C₂₄H₃₂N₁₀NiO₁₀ (P1̄)
functional: r²SCAN+rVV10
principal component of the electric field gradient at the nickel site: 4.53 ×10²¹ V/m²
EFG asymmetry parameter η at the Ni site: 0.32
abs(C_Q) for Ni: 17.8 MHz
max. NQR freq. (Ni): 9.03 MHz

Br₂PoTl₄ (I4̄2d)
functional: r²SCAN+rVV10
principal component of the electric field gradient at the thallium site: -12.1 ×10²¹ V/m²
EFG asymmetry parameter η at the Tl site: 0.85
principal component of the electric field gradient at the polonium site: -3.10 ×10²¹ V/m²
EFG asymmetry parameter η at the Po site: 0.00
principal component of the electric field gradient at the bromine site: 1.36 ×10²¹ V/m²
EFG asymmetry parameter η at the Br site: 0.31

Cl₆CsVY (P312)
functional: r²SCAN+U+rVV10
principal component of the electric field gradient at the vanadium site: -0.154 ×10²¹ V/m²
EFG asymmetry parameter η at the V site: 0.00
abs(C_Q) for V: 0.194 MHz
max. NQR freq. (V): 0.042 MHz
principal component of the electric field gradient at the chlorine site: -5.09 ×10²¹ V/m²
EFG asymmetry parameter η at the Cl site: 0.66

potassium hexafluorocuprate(III) (P1̄)
functional: r2SCAN meta-GGA
principal component of the electric field gradient at the copper site: 0.11 ×10²¹ V/m²
EFG asymmetry parameter η at the Cu site: 0.93
abs(C_Q) for Cu: 0.583 MHz
max. NQR freq. (Cu): 0.331 MHz

HfSn₃Ti₅ (P6₃/mcm)
functional: r2SCAN meta-GGA
principal component of the electric field gradient at the hafnium site: 4.73 ×10²¹ V/m²
EFG asymmetry parameter η at the Hf site: 0.00
abs(C_Q) for Hf: 385 MHz
max. NQR freq. (Hf): 82.5 MHz
principal component of the electric field gradient at the tin site: 4.33 ×10²¹ V/m²
EFG asymmetry parameter η at the Sn site: 0.50

MgRhB (P6222)
functional: r2SCAN meta-GGA
principal component of the electric field gradient at the rhodium site: 5.69 ×10²¹ V/m²
EFG asymmetry parameter η at the Rh site: 0.19
principal component of the electric field gradient at the boron site: 1.30 ×10²¹ V/m²
EFG asymmetry parameter η at the B site: 0.06
abs(C_Q) for B: 1.27 MHz
max. NQR freq. (B): 0.637 MHz

MgMnS₄Sn (Imma)
functional: r2SCAN meta-GGA
principal component of the electric field gradient at the magnesium site: -0.71 ×10²¹ V/m²
EFG asymmetry parameter η at the Mg site: 0.72
abs(C_Q) for Mg: 3.40 MHz
max. NQR freq. (Mg): 0.942 MHz
principal component of the electric field gradient at the manganese site: 1.50 ×10²¹ V/m²
EFG asymmetry parameter η at the Mn site: 0.01

BaSc2P2 (P-3m1)
functional: r²SCAN+rVV10
principal component of the electric field gradient at the barium site: -7.46 ×10²¹ V/m²
EFG asymmetry parameter η at the Ba site: 0.08
abs(C_Q) for Ba: 42.6 MHz
max. NQR freq. (Ba): 21.3 MHz
principal component of the electric field gradient at the scandium site: -1.24 ×10²¹ V/m²
EFG asymmetry parameter η at the Sc site: 0.70

MgTiIn2 (P4/mmm)
functional: r2SCAN meta-GGA
principal component of the electric field gradient at the magnesium site: 0.77 ×10²¹ V/m²
EFG asymmetry parameter η at the Mg site: 0.00
abs(C_Q) for Mg: 3.69 MHz
max. NQR freq. (Mg): 1.11 MHz
principal component of the electric field gradient at the titanium site: 1.70 ×10²¹ V/m²
EFG asymmetry parameter η at the Ti site: 0.00

AcScPd2Ga2 (P-3m1)
functional: r2SCAN meta-GGA
principal component of the electric field gradient at the palladium site: 12.1 ×10²¹ V/m²
EFG asymmetry parameter η at the Pd site: 0.00
abs(C_Q) for Pd: 193 MHz
max. NQR freq. (Pd): 57.9 MHz
principal component of the electric field gradient at the gallium site: 10.3 ×10²¹ V/m²
EFG asymmetry parameter η at the Ga site: 0.00

CoSc₂Zr (Pnma)
functional: r2SCAN meta-GGA
principal component of the electric field gradient at the scandium site: -2.66 ×10²¹ V/m²
EFG asymmetry parameter η at the Sc site: 0.90
abs(C_Q) for Sc: 14.1 MHz
max. NQR freq. (Sc): 2.77 MHz
principal component of the electric field gradient at the zirconium site: -4.29 ×10²¹ V/m²
EFG asymmetry parameter η at the Zr site: 0.44

CuGeHo (P6₃mc)
functional: r2SCAN meta-GGA
principal component of the electric field gradient at the copper site: 4.37 ×10²¹ V/m²
EFG asymmetry parameter η at the Cu site: 0.00
abs(C_Q) for Cu: 23.3 MHz
max. NQR freq. (Cu): 11.6 MHz
principal component of the electric field gradient at the germanium site: 3.58 ×10²¹ V/m²
EFG asymmetry parameter η at the Ge site: 0.00

AgGe₂Se₄Sn (Fmm2)
functional: r2SCAN meta-GGA
principal component of the electric field gradient at the silver site: 2.53 ×10²¹ V/m²
EFG asymmetry parameter η at the Ag site: 0.32
principal component of the electric field gradient at the tin site: 0.89 ×10²¹ V/m²
EFG asymmetry parameter η at the Sn site: 0.34
principal component of the electric field gradient at the germanium site: 2.42 ×10²¹ V/m²
EFG asymmetry parameter η at the Ge site: 0.82

AgCoF₆ (P1̄)
functional: r²SCAN+U+rVV10
principal component of the electric field gradient at the silver site: -29.8 ×10²¹ V/m²
EFG asymmetry parameter η at the Ag site: 0.01
principal component of the electric field gradient at the cobalt site: 7.36 ×10²¹ V/m²
EFG asymmetry parameter η at the Co site: 0.05
abs(C_Q) for Co: 74.7 MHz
max. NQR freq. (Co): 16.0 MHz

MgNiO₄Pd (Imma)
functional: r²SCAN+U
principal component of the electric field gradient at the magnesium site: 0.92 ×10²¹ V/m²
EFG asymmetry parameter η at the Mg site: 0.95
abs(C_Q) for Mg: 4.42 MHz
max. NQR freq. (Mg): 1.18 MHz
principal component of the electric field gradient at the nickel site: 6.39 ×10²¹ V/m²
EFG asymmetry parameter η at the Ni site: 0.10

ScTa2Fe3 (P4/mmm)
functional: r2SCAN meta-GGA
principal component of the electric field gradient at the scandium site: -2.38 ×10²¹ V/m²
EFG asymmetry parameter η at the Sc site: 0.28
abs(C_Q) for Sc: 12.7 MHz
max. NQR freq. (Sc): 2.70 MHz
principal component of the electric field gradient at the tantalum site: -5.71 ×10²¹ V/m²
EFG asymmetry parameter η at the Ta site: 0.16